Q: What does r2SCAN+rVV10 give for C11H6As2Fe3O9 [Cmc21, orthorhombic]?
A: The energy above the ground-state hull is 315 meV per atom, the E_coh is 5.21 eV/atom and the crystal density is 2.41 g/cc.

Q: What does HSE06 give for BaLa2Hg3 [P4/mmm, tetragonal] (in the CaLa2Hg3 lattice)?
A: The wavenumber of the lowest-lying optical phonon at the Brillouin zone centre (negative if imaginary) is 45.46 cm⁻¹.

Q: What does r2SCAN+SOC give for zinc phosphorus triselenide [R-3, rhombohedral]?
A: The thermoelectric power of the undoped crystal parallel to the a axis at 900 K is -517 uV/K and the Sc (undoped, 900 K) is -928 uV/K.

Task: estimate the GGA-PBEsol result for VCrFeSi [F-43m].
Answer: Debye temperature derived from elastic moduli 629.5 K